{"compound": "TlPrTe2", "space_group": "R-3m", "system": "(10-110) facet, Te termination above TlPr, from the bulk band edges", "method": "r²SCAN+rVV10", "remark": "4f levels left out", "surface electron affinity [eV]": 3.6}
{"compound": "RbAgO2", "space_group": "Cmcm", "system": "(1 0 0) facet, 11.6-Å-thick slab", "method": "LDA", "surface electron affinity [eV]": 3.7}
{"compound": "CuMnCrO4", "space_group": "Imma", "system": "(001) surface, ending in Cu over 2 O, from the bulk band edges", "method": "r2SCAN", "surface electron affinity [eV]": 3.9}
{"compound": "InAl3P4", "space_group": "P-43m", "system": "(100) surface, ending in In (out of InAl) over 2 P, from the bulk band edges", "method": "r2SCAN", "surface electron affinity [eV]": 2.9}
{"compound": "AgGaSeS", "space_group": "Cc", "system": "(1 1 0) facet, Ag termination above Se, from the bulk band edges", "method": "r2SCAN", "surface electron affinity [eV]": 4.2}
{"compound": "KNdW2O8", "space_group": "C2/m", "system": "(110) surface, ending in O over O and KNdO2, from the bulk band edges", "method": "r2SCAN", "remark": "4f levels left out", "surface electron affinity [eV]": 2.4}
{"compound": "LaAgOSe", "space_group": "P4/nmm", "system": "(1 0 0) facet, 4.1-Å-thick slab", "method": "PBEsol", "surface electron affinity [eV]": 3.4}
{"compound": "AlB3P2As2", "space_group": "P3m1", "system": "(11-20) facet, 5.1-Å-thick slab", "method": "HSE06", "surface electron affinity [eV]": 5.2}
{"compound": "Ti3SnO8", "space_group": "Immm", "system": "(0 0 1) facet, 2 O termination above Ti3SnO4, from the bulk band edges", "method": "r2SCAN", "surface electron affinity [eV]": 5.1}
{"compound": "Ag3MgF6", "space_group": "P21/c", "system": "(010) surface, ending in half a plane of F over half a plane of F, Ag, F, AgMg, F, Ag, 2 F, 2 F and Ag, from the bulk band edges", "method": "HSE06", "surface electron affinity [eV]": 6.2}
{"compound": "Cd2SeTe", "space_group": "Pmn2_1", "system": "(1 0 0) facet, 8.9-Å-thick slab", "method": "PBEsol", "surface electron affinity [eV]": 4.1}
{"compound": "C24H22Na2O12P4", "space_group": "P-1", "system": "(010) surface, ending in O over H, H, C (out of CO) and O, from the bulk band edges", "method": "r²SCAN+rVV10", "surface electron affinity [eV]": 3.6}
{"compound": "CoOsF6", "space_group": "R-3", "system": "(11-20) facet, 5.2-Å-thick slab", "method": "r2SCAN", "surface electron affinity [eV]": 6.2}
{"compound": "trirutile WV2O6", "system": "(1 0 0) facet, 7.0-Å-thick slab", "method": "HSE06", "remark": "doubtful: the run may have ended in a false, metastable or unconverged electronic or spin state", "surface electron affinity [eV]": 6.3}
{"compound": "CaMg2N2", "space_group": "P-3m1", "system": "(0001) facet, Mg termination above N, from the bulk band edges", "method": "HSE06", "surface electron affinity [eV]": 0.2}
{"compound": "USbAsO6", "space_group": "Cm", "system": "2D slab, 1L nanosheet", "method": "rVV10", "remark": "doubtful", "surface electron affinity [eV]": 4.4}
{"compound": "Mo2S2SeTe", "system": "Br atom occupying a Se lattice site in a sheet, 1 in every 6 substituted", "method": "HISS", "remark": "doubtful", "electron affinity [eV]": 3.8}
{"compound": "LiLa4NiO8", "space_group": "Cmmm", "system": "(1 3 1) facet, half a layer of O termination above 2 La, from the bulk band edges", "method": "r²SCAN+U", "surface electron affinity [eV]": 3.6}
{"compound": "In2SnTe", "space_group": "I-42d", "system": "(1 0 1) facet, half a layer of In termination above Te, from the bulk band edges", "method": "HSE06", "surface electron affinity [eV]": 4.4}
{"compound": "C8H16Mn3N6O16", "space_group": "P-1", "system": "(0 1 1) facet, H termination above H, OH, OH, OH, ONH, CO and C3H, from the bulk band edges", "method": "r²SCAN+U+rVV10", "surface electron affinity [eV]": 2.7}
{"compound": "Cu2GaAlSe2S2", "space_group": "C2", "system": "(1 1 -1) facet, S termination above Al, from the bulk band edges", "method": "r2SCAN", "surface electron affinity [eV]": 4.3}
{"compound": "LaAgW2O8", "space_group": "C2/m", "system": "(1 1 -1) facet, O termination above O, from the bulk band edges", "method": "r2SCAN", "surface electron affinity [eV]": 4.3}
{"compound": "Co3Sb4O6F6", "space_group": "R3", "system": "(02-21) facet, half a layer of O2F2 termination above Sb, from the bulk band edges", "method": "HSE06", "surface electron affinity [eV]": 3.0}
{"compound": "Ca5CoO6", "space_group": "C2/m", "system": "(1 3 1) facet, Ca5CoO6 termination above Ca5CoO6, from the bulk band edges", "method": "HSE06", "surface electron affinity [eV]": 0.4}
{"compound": "C22H34Co2N2O20", "space_group": "P-1", "system": "(1 0 0) facet, O (out of CO) termination above half a layer of H, O, CO, half a layer of H, H, C (out of CO) and C, from the bulk band edges", "method": "r²SCAN+rVV10", "surface electron affinity [eV]": 4.1}
{"compound": "BaPb2(CO3)2F2", "space_group": "R-3m", "system": "(0001) facet, Pb termination above CO3, from the bulk band edges", "method": "HSE06", "surface electron affinity [eV]": 0.5}
{"compound": "CsICl6", "space_group": "R-3m", "system": "(11-20) facet, 5.0-Å-thick slab", "method": "r2SCAN", "surface electron affinity [eV]": 5.1}
{"compound": "YHOS", "space_group": "P2_1/m", "system": "(0 1 0) facet, 7.7-Å-thick slab", "method": "HSE06", "surface electron affinity [eV]": 1.7}
{"compound": "Ga8SbAs7", "space_group": "F-43m", "system": "(1 0 0) facet, half a layer of Ga termination above 4 As, from the bulk band edges", "method": "HSE06", "surface electron affinity [eV]": 3.6}
{"compound": "Cs6GaSb3", "space_group": "P2_1/m", "system": "(1 0 0) facet, Cs termination above Cs and Cs, from the bulk band edges", "method": "HSE06", "surface electron affinity [eV]": 1.0}
{"compound": "LiAlSe2", "space_group": "I-42d", "system": "(1 1 0) facet, 4.1-Å-thick slab", "method": "HSE06", "surface electron affinity [eV]": 2.8}
{"compound": "ScGaO3", "space_group": "P63cm", "system": "(21-30) surface, ending in Ga0.5O (out of ScGaO3) over half a plane of O, ScGa0.5O (out of ScGaO), half a plane of O and ScGaO3, from the bulk band edges", "method": "r2SCAN", "surface electron affinity [eV]": 2.7}